DFT results

r²SCAN run on Mn3Ti2Zr3 (space group P6/mmm, No. 191) finished: volume of the conventional unit cell = 854.4 Å³, number of atoms in the cell = 48, volume per atom = 17.80 Å³
r²SCAN run on CdHg2Se5Zn2 (space group R3m, No. 160) finished: volume of the conventional unit cell (hexagonal axes, 30 atoms) = 797.5 Å³
r2SCAN+rVV10 run on Br2Cu2O4Yb3 (space group I4/mmm, No. 139) finished: volume of the conventional unit cell (22 atoms) = 342.5 Å³
PBE run on K2S5Sn2 (space group C2/c, No. 15) finished: volume of the conventional unit cell = 1005 Å³, number of formula units Z = 4
PET-OMat-S (machine-learned potential) run on RbKCuAs (space group P21/m) finished: volume of the conventional unit cell (Z = 2) = 242.4 Å³
PBEsol run on Cs2Li4MoO6 (space group P-3m1, No. 164) finished: volume of the conventional unit cell = 168.0 Å³, number of atoms in the cell = 13, volume per atom = 12.93 Å³
PET-MAD-S 1.6+D3(BJ) (machine-learned potential) run on ZnO (space group F-43m) finished: volume of the conventional unit cell = 93.37 Å³, number of formula units Z = 4
PET-OMat-S+D3(BJ) (machine-learned potential) run on MgTe2Zn (space group P3m1, No. 156) finished: volume of the conventional unit cell = 122.5 Å³, number of formula units Z = 1, volume per atom = 30.63 Å³